Computed values

H-type La2Si2O7 (P-1), C on O's site, site 2i at 0.3 0.9 0.98; r²SCAN with HSE06 band edges (remark: further charges may be stable); E_ZPL (electron capture, initial charge 0): 3.62 eV; classical barrier for electron capture by multiphonon emission at a center of charge 0: 0.01 eV
GaBiTe (Cm, #8), Bi vacancy, on the 2a site, fractional coordinates 0, 0, 0; r²SCAN+rVV10 with HSE06 band edges; ZPL for capture of a valence-band hole (initial charge state -1): 0.92 eV; d_FC (hole capture, initial charge state -1): 0.12 eV; mean phonon energy ħω for hole capture at q = -1: 12 meV; S (Huang–Rhys, lower bound) for h⁺ capture at q = -1: 9.7; ΔE_b (classical, nonradiative hole capture, q = -1): 1.36 eV; photoluminescence peak energy for radiative recombination of a valence-band hole with the defect in charge state -1: 0.81 eV
ZnBaPF (P4/nmm, #129), F on the P site; r²SCAN with HSE06 band edges (remark: further charges may be stable); E_ZPL (electron capture, initial charge +1): 0.68 eV; relaxation energy E_rel (electron capture, initial charge +1): 0.60 eV; avg. phonon energy (e⁻ capture at q = +1): 18 meV; Huang–Rhys factor (lower bound) for electron capture in the +1 charge state: 32.9; classical barrier for electron capture by multiphonon emission at a center of charge +1: 0.00 eV
Mo2InBi3O12 (C2/c, #15), Mo on the In site; r²SCAN with HSE06 band edges; ZPL for capture of a valence-band hole (initial charge state +2): 2.40 eV; d_FC (hole capture, initial charge state +2): 1.11 eV; mean phonon energy ħω for hole capture at q = +2: 58 meV; ΔE_b (classical, nonradiative hole capture, q = +2): 0.37 eV; photoluminescence peak energy for radiative recombination of a valence-band hole with the defect in charge state +2: 1.29 eV; PL FWHM (300 K, hole capture, initial charge +2): 0.67 eV
BaO2 (C2/c, #15), O-site N; r²SCAN with HSE06 band edges; ZPL for capture of a valence-band hole (initial charge state -1): 2.86 eV; d_FC (hole capture, initial charge state -1): 1.35 eV; mean phonon energy ħω for hole capture at q = -1: 75 meV; S (Huang–Rhys, lower bound) for h⁺ capture at q = -1: 17.9; ΔE_b (classical, nonradiative hole capture, q = -1): 0.42 eV; photoluminescence peak energy for radiative recombination of a valence-band hole with the defect in charge state -1: 1.51 eV
zinc-blende ZnS (F-43m, #216), Zn-site Fe; DFT-HSE06; E_ZPL (electron capture, initial charge +1): 2.71 eV; relaxation energy E_rel (electron capture, initial charge +1): 0.35 eV; avg. phonon energy (e⁻ capture at q = +1): 38 meV; Huang–Rhys factor (lower bound) for electron capture in the +1 charge state: 9.2; classical barrier for electron capture by multiphonon emission at a center of charge +1: 4.01 eV; PL peak position for radiative electron capture by the +1 charge state: 2.37 eV
CdAl4As4Se (R3m), Co on Al's site, site 3a at 0 0 0.4; r²SCAN with HSE06 band edges; E_ZPL (electron capture, initial charge 0): 1.46 eV; relaxation energy E_rel (electron capture, initial charge 0): 0.23 eV; avg. phonon energy (e⁻ capture at q = 0): 33 meV; Huang–Rhys factor (lower bound) for electron capture in the 0 charge state: 7.0; classical barrier for electron capture by multiphonon emission at a center of charge 0: 1.62 eV; PL peak position for radiative electron capture by the 0 charge state: 1.23 eV
B3 BeSe, Be vacancy; r²SCAN with HSE06 band edges (remark: further charges may be stable); E_ZPL (electron capture, initial charge -1): 1.76 eV; relaxation energy E_rel (electron capture, initial charge -1): 0.29 eV; avg. phonon energy (e⁻ capture at q = -1): 59 meV; Huang–Rhys factor (lower bound) for electron capture in the -1 charge state: 5.0; classical barrier for electron capture by multiphonon emission at a center of charge -1: 1.83 eV; PL peak position for radiative electron capture by the -1 charge state: 1.47 eV
chalcopyrite GaCuS2, S vacancy; r²SCAN with HSE06 band edges; ZPL for capture of a valence-band hole (initial charge state -1): 1.68 eV; d_FC (hole capture, initial charge state -1): 0.44 eV; mean phonon energy ħω for hole capture at q = -1: 16 meV; ΔE_b (classical, nonradiative hole capture, q = -1): 0.88 eV; photoluminescence peak energy for radiative recombination of a valence-band hole with the defect in charge state -1: 1.24 eV; PL FWHM (300 K, hole capture, initial charge -1): 0.36 eV
Pr2(HPO3)3·H2O (P21/c), H vacancy, site 4e at 0.14 0.75 0.33; r²SCAN with HSE06 band edges; ZPL for capture of a valence-band hole (initial charge state -1): 3.95 eV; d_FC (hole capture, initial charge state -1): 1.50 eV; mean phonon energy ħω for hole capture at q = -1: 85 meV; S (Huang–Rhys, lower bound) for h⁺ capture at q = -1: 17.5; ΔE_b (classical, nonradiative hole capture, q = -1): 1.00 eV; photoluminescence peak energy for radiative recombination of a valence-band hole with the defect in charge state -1: 2.45 eV
α-Si3N4, Zn at an interstitial site; DD-RSH-CAM; E_ZPL (electron capture, initial charge +2): 3.79 eV; relaxation energy E_rel (electron capture, initial charge +2): 1.04 eV; avg. phonon energy (e⁻ capture at q = +2): 69 meV; Huang–Rhys factor (lower bound) for electron capture in the +2 charge state: 15.1; classical barrier for electron capture by multiphonon emission at a center of charge +2: 1.82 eV; PL peak position for radiative electron capture by the +2 charge state: 2.75 eV
B-Nb2O5, Nb-site Si; r²SCAN with HSE06 band edges; E_ZPL (electron capture, initial charge 0): 2.82 eV; relaxation energy E_rel (electron capture, initial charge 0): 0.85 eV; avg. phonon energy (e⁻ capture at q = 0): 63 meV; PL peak position for radiative electron capture by the 0 charge state: 1.97 eV
sarabauite (CaSb10O10S6), Sb-site Te, frac. coords [0.23, 0.41, 0.13], Wyckoff symbol 8f; r²SCAN with HSE06 band edges (remark: The perfect crystal gains by a distortion that a defect or a carrier set off in another calculation, so it is probably unstable at 0 K, and these numbers are for the undistorted form); ZPL for capture of a valence-band hole (initial charge state 0): 1.31 eV; d_FC (hole capture, initial charge state 0): 0.97 eV; mean phonon energy ħω for hole capture at q = 0: 15 meV; S (Huang–Rhys, lower bound) for h⁺ capture at q = 0: 66.7; ΔE_b (classical, nonradiative hole capture, q = 0): 0.03 eV
kyanite (Al2SiO5) (P-1, #2), native Si interstitial; r²SCAN with HSE06 band edges; E_ZPL (electron capture, initial charge +3): 4.24 eV; relaxation energy E_rel (electron capture, initial charge +3): 2.27 eV; PL peak position for radiative electron capture by the +3 charge state: 1.97 eV; emission bandwidth at 300 K for electron capture by a center of charge +3: 1.01 eV
MgCu2SiTeSe3 (Cm, #8), Se-site N, on the 2a site, fractional coordinates 0.89, 0, 0.74; r²SCAN with HSE06 band edges (remark: further charges may be stable); E_ZPL (electron capture, initial charge 0): 1.26 eV; relaxation energy E_rel (electron capture, initial charge 0): 0.09 eV; PL peak position for radiative electron capture by the 0 charge state: 1.18 eV; emission bandwidth at 300 K for electron capture by a center of charge 0: 0.16 eV
Al2SnB2O6F2 (I41/amd, #141), H at an interstitial site; r²SCAN with HSE06 band edges; ZPL for capture of a valence-band hole (initial charge state -1): 2.75 eV; d_FC (hole capture, initial charge state -1): 2.19 eV
zircon-type ErPO4, O-site C; r²SCAN with HSE06 band edges (remark: further charges may be stable); ZPL for capture of a valence-band hole (initial charge state -1): 4.19 eV; d_FC (hole capture, initial charge state -1): 1.08 eV; mean phonon energy ħω for hole capture at q = -1: 83 meV; S (Huang–Rhys, lower bound) for h⁺ capture at q = -1: 13.0; ΔE_b (classical, nonradiative hole capture, q = -1): 2.24 eV; photoluminescence peak energy for radiative recombination of a valence-band hole with the defect in charge state -1: 3.11 eV
β-Li3BN2, N-site O, crystallographic site 4e, x/a = 0.49, y/b = 0.2, z/c = 0.13; r²SCAN with HSE06 band edges; ZPL for capture of a valence-band hole (initial charge state 0): 3.36 eV; d_FC (hole capture, initial charge state 0): 1.76 eV; mean phonon energy ħω for hole capture at q = 0: 81 meV; S (Huang–Rhys, lower bound) for h⁺ capture at q = 0: 21.9; ΔE_b (classical, nonradiative hole capture, q = 0): 0.36 eV; photoluminescence peak energy for radiative recombination of a valence-band hole with the defect in charge state 0: 1.59 eV
AlScTeO6 (P-31c, #163), Sc vacancy; r²SCAN with HSE06 band edges; E_ZPL (electron capture, initial charge -2): 3.16 eV; relaxation energy E_rel (electron capture, initial charge -2): 1.29 eV; avg. phonon energy (e⁻ capture at q = -2): 72 meV; Huang–Rhys factor (lower bound) for electron capture in the -2 charge state: 17.9; classical barrier for electron capture by multiphonon emission at a center of charge -2: 0.68 eV; PL peak position for radiative electron capture by the -2 charge state: 1.88 eV
PdSe2O5 (C2/c, #15), Cu at an interstitial site; r²SCAN+rVV10 with HSE06 band edges (remark: further charges may be stable); ZPL for capture of a valence-band hole (initial charge state 0): 2.01 eV; d_FC (hole capture, initial charge state 0): 0.57 eV; mean phonon energy ħω for hole capture at q = 0: 60 meV; S (Huang–Rhys, lower bound) for h⁺ capture at q = 0: 9.5; ΔE_b (classical, nonradiative hole capture, q = 0): 0.92 eV; photoluminescence peak energy for radiative recombination of a valence-band hole with the defect in charge state 0: 1.44 eV
YRbS2 (R-3m, #166), S-site N; r²SCAN+rVV10 with HSE06 band edges; E_ZPL (electron capture, initial charge 0): 2.33 eV; relaxation energy E_rel (electron capture, initial charge 0): 0.81 eV; avg. phonon energy (e⁻ capture at q = 0): 28 meV; Huang–Rhys factor (lower bound) for electron capture in the 0 charge state: 28.6; classical barrier for electron capture by multiphonon emission at a center of charge 0: 0.71 eV; PL peak position for radiative electron capture by the 0 charge state: 1.52 eV
Ag5YSr2S6 (C2/m, #12), S-site F, atomic position 4i: 0.4, 0, 0.27; r²SCAN with HSE06 band edges; E_ZPL (electron capture, initial charge 0): 1.18 eV; relaxation energy E_rel (electron capture, initial charge 0): 0.41 eV; avg. phonon energy (e⁻ capture at q = 0): 22 meV; Huang–Rhys factor (lower bound) for electron capture in the 0 charge state: 18.8; classical barrier for electron capture by multiphonon emission at a center of charge 0: 0.36 eV; PL peak position for radiative electron capture by the 0 charge state: 0.77 eV
chalcopyrite ZnGeP2, Ge on the Zn site; r²SCAN with HSE06 band edges; ZPL for capture of a valence-band hole (initial charge state +1): 1.09 eV; d_FC (hole capture, initial charge state +1): 0.28 eV; mean phonon energy ħω for hole capture at q = +1: 34 meV; S (Huang–Rhys, lower bound) for h⁺ capture at q = +1: 8.1; ΔE_b (classical, nonradiative hole capture, q = +1): 0.60 eV; photoluminescence peak energy for radiative recombination of a valence-band hole with the defect in charge state +1: 0.81 eV
ordered Mg0.5Cd0.5SiAs2 (I-4, #82), Mg-site Fe; r²SCAN with HSE06 band edges; ZPL for capture of a valence-band hole (initial charge state -1): 1.33 eV; d_FC (hole capture, initial charge state -1): 0.12 eV; mean phonon energy ħω for hole capture at q = -1: 24 meV; S (Huang–Rhys, lower bound) for h⁺ capture at q = -1: 5.0; ΔE_b (classical, nonradiative hole capture, q = -1): 3.04 eV; photoluminescence peak energy for radiative recombination of a valence-band hole with the defect in charge state -1: 1.21 eV
BiO4N (Pcca, #54), O-site Cl, crystallographic site 4c, frac. coords. [0, 0.51, 0.25]; r²SCAN+rVV10 with HSE06 band edges (remark: further charges may be stable); ZPL for capture of a valence-band hole (initial charge state -1): 2.11 eV; d_FC (hole capture, initial charge state -1): 1.33 eV; mean phonon energy ħω for hole capture at q = -1: 38 meV; S (Huang–Rhys, lower bound) for h⁺ capture at q = -1: 35.0; ΔE_b (classical, nonradiative hole capture, q = -1): 0.11 eV; photoluminescence peak energy for radiative recombination of a valence-band hole with the defect in charge state -1: 0.78 eV
Mg2CdSe3 (Cc), Mg vacancy, site 4a at 0 0.08 0; r²SCAN+rVV10 with HSE06 band edges; E_ZPL (electron capture, initial charge -1): 1.10 eV; relaxation energy E_rel (electron capture, initial charge -1): 0.57 eV; avg. phonon energy (e⁻ capture at q = -1): 24 meV; Huang–Rhys factor (lower bound) for electron capture in the -1 charge state: 24.0; classical barrier for electron capture by multiphonon emission at a center of charge -1: 0.13 eV; PL peak position for radiative electron capture by the -1 charge state: 0.54 eV
α-PbO2-type SnO2 (Pbcn, #60), native O interstitial; r²SCAN with HSE06 band edges; E_ZPL (electron capture, initial charge +1): 1.71 eV; relaxation energy E_rel (electron capture, initial charge +1): 1.22 eV; avg. phonon energy (e⁻ capture at q = +1): 57 meV; Huang–Rhys factor (lower bound) for electron capture in the +1 charge state: 21.5; classical barrier for electron capture by multiphonon emission at a center of charge +1: 0.05 eV
MgO (Fm-3m), O vacancy; DD-RSH-CAM (remark: further charges may be stable); E_ZPL (electron capture, initial charge +2): 4.64 eV; relaxation energy E_rel (electron capture, initial charge +2): 1.31 eV; avg. phonon energy (e⁻ capture at q = +2): 70 meV; Huang–Rhys factor (lower bound) for electron capture in the +2 charge state: 18.6; classical barrier for electron capture by multiphonon emission at a center of charge +2: 2.12 eV; PL peak position for radiative electron capture by the +2 charge state: 3.33 eV
ordered Ba0.25Sr0.75O (Cmmm, #65), Sr-site vanadium, site 2b, x/a = 0.5, y/b = 0, z/c = 0; r²SCAN with HSE06 band edges; E_ZPL (electron capture, initial charge +3): 2.26 eV; relaxation energy E_rel (electron capture, initial charge +3): 1.33 eV; avg. phonon energy (e⁻ capture at q = +3): 75 meV; Huang–Rhys factor (lower bound) for electron capture in the +3 charge state: 17.7
Sr2SiS4 (P21/m, #11), Si vacancy; r²SCAN with HSE06 band edges (remark: further charges may be stable; By its imaginary polar vibration the perfect crystal would distort at 0 K, and these numbers are for the undistorted form); ZPL for capture of a valence-band hole (initial charge state -4): 2.24 eV; d_FC (hole capture, initial charge state -4): 0.85 eV; mean phonon energy ħω for hole capture at q = -4: 21 meV; S (Huang–Rhys, lower bound) for h⁺ capture at q = -4: 40.0; ΔE_b (classical, nonradiative hole capture, q = -4): 0.57 eV; photoluminescence peak energy for radiative recombination of a valence-band hole with the defect in charge state -4: 1.39 eV
La2SiO5 (C2/c, #15), O-site N, frac. coords [0.2, 0.44, 0.43], Wyckoff symbol 8f; r²SCAN with HSE06 band edges; E_ZPL (electron capture, initial charge 0): 3.38 eV; relaxation energy E_rel (electron capture, initial charge 0): 1.22 eV; avg. phonon energy (e⁻ capture at q = 0): 59 meV; Huang–Rhys factor (lower bound) for electron capture in the 0 charge state: 20.7; PL peak position for radiative electron capture by the 0 charge state: 2.17 eV
brannerite-type V2ZnO6 (C2/m, #12), native Zn interstitial; r²SCAN with HSE06 band edges (remark: further charges may be stable); ZPL for capture of a valence-band hole (initial charge state +1): 2.51 eV; d_FC (hole capture, initial charge state +1): 0.47 eV; mean phonon energy ħω for hole capture at q = +1: 84 meV; S (Huang–Rhys, lower bound) for h⁺ capture at q = +1: 5.6; ΔE_b (classical, nonradiative hole capture, q = +1): 2.22 eV; photoluminescence peak energy for radiative recombination of a valence-band hole with the defect in charge state +1: 2.04 eV